At the DFT-r2SCAN level, Li (Fm-3m) shows a cell volume (4 atoms) of 83.73 Å³ and a volume per atom of 20.93 Å³.